Ga2In4N3As3 (Pmm2) by GGA-PBEsol => E_f 0.01 eV/atom
SrIrGa2 (R-3m) by r²SCAN => iridium 5d occupation number per atom 8.2, occupied Ir 5d band centre relative to EF -2.67 eV, gallium 4s occupation number per atom 1.2, occupied Ga 4s band centre relative to EF -6.78 eV, gallium 4p occupation number per atom 2.4, occupied Ga 4p band centre relative to EF -3.19 eV
MgCo2IrC (P4/mmm) by r²SCAN => mean Mg Bader volume 5.2 Å3, mean Co Bader volume 12.8 Å3, mean Ir Bader volume 20.6 Å3, mean C Bader volume 7.9 Å3
zinc-blende BeS, +1% biaxial strain in the (110) plane by PET-MAD-S 1.6 (machine-learned potential) => wavenumber of the lowest-lying optical phonon at the Brillouin zone centre (negative if imaginary) 550.4 cm^-1